Simulation summary

At the DFT-r2SCAN level, RaO (Fm-3m) shows a mean electron mass of 0.50 m_e.
At the DFT-PBEsol level, Ga2BPAs2 (Imm2) (+3% biaxial strain in the (001) plane, other dimensions held) (remark: doubtful: the gap is so narrow that the bands may be inverted) shows a mean electron mass of 0.29 m_e.
At the r2SCAN+rVV10 level, C22H14O3 (P-1) shows a mean electron mass of 11.00 m_e.
At the DFT-r2SCAN level, K3Sc(BO3)2 (P-3m1) shows a mean electron mass of 0.67 m_e.
At the r2SCAN+rVV10 level, C12H8Br2N2O2 (P21/c) shows a mean electron mass of 14.00 m_e.
According to DFT-r2SCAN, NaMnSb (P4/nmm) has a mean electron mass of 1.20 m_e.
According to DFT-r2SCAN, Rb2Pb2TeO6 (C2/m) has a mean electron mass of 0.70 m_e.
At the AM05 level, Ba2SnWS6 (Pmn2_1) shows a mean electron mass of 1.68 m_e.